First-principles data

Crystal  Symmetry  Theory  Result
Ba4Nb2WO12  R3m, no. 160  r2SCAN  energy above the hull (EAH) 0.0 meV/atom; cohesive energy E_c 6.42 eV atom⁻¹; mass density 6.78 g/cm^3; ΔH_f (incl. SOC) -3.102 eV atom⁻¹
In2VBr6  R3, no. 146  r2SCAN+U+rVV10  energy above the hull (EAH) 50 meV/atom; mass density 4.13 g/cm^3
LiCrSnF6  P312, no. 149  r2SCAN+U  energy above the hull (EAH) 24 meV/atom; mass density 4.06 g/cm^3; ΔH_f (incl. SOC) -2.849 eV atom⁻¹
low-temperature LiGaSi2O6 clinopyroxene  -  r2SCAN  energy above the hull (EAH) 12 meV/atom; cohesive energy E_c 5.79 eV atom⁻¹; mass density 3.77 g/cm^3
YbRe3O12  P63/m, no. 176  r2SCAN  energy above the hull (EAH) 0.0 meV/atom; cohesive energy E_c 5.73 eV atom⁻¹; mass density 5.87 g/cm^3; ΔH_f (incl. SOC) -2.053 eV atom⁻¹
AlCrCl6  C2  r2SCAN+U+rVV10  energy above the hull (EAH) 0.0 meV/atom; mass density 2.73 g/cm^3
Co3(C2O4)(SeO3)2  C2/m, no. 12  r2SCAN+U  energy above the hull (EAH) 102 meV/atom; mass density 4.12 g/cm^3
NaZn2GaS4  I-42m, no. 121  r2SCAN  energy above the hull (EAH) 48 meV/atom; cohesive energy E_c 3.34 eV atom⁻¹; mass density 3.44 g/cm^3
YCd3P3  P63/mmc  r2SCAN  energy above the hull (EAH) 23 meV/atom; cohesive energy E_c 3.12 eV atom⁻¹; mass density 5.30 g/cm^3
Ba3BiN2  Cmcm, no. 63  r2SCAN+rVV10  energy above the hull (EAH) 87 meV/atom; cohesive energy E_c 4.04 eV atom⁻¹; mass density 5.89 g/cm^3; ΔH_f (incl. SOC) -0.890 eV atom⁻¹
Li3BiMg2O6  C2/m, no. 12  r2SCAN  energy above the hull (EAH) 0.0 meV/atom; cohesive energy E_c 4.40 eV atom⁻¹; mass density 5.21 g/cm^3; ΔH_f (incl. SOC) -2.074 eV atom⁻¹
Rb2NbOCl5  I4mm, no. 107  r2SCAN+rVV10  energy above the hull (EAH) 0.0 meV/atom; cohesive energy E_c 4.14 eV atom⁻¹; mass density 3.19 g/cm^3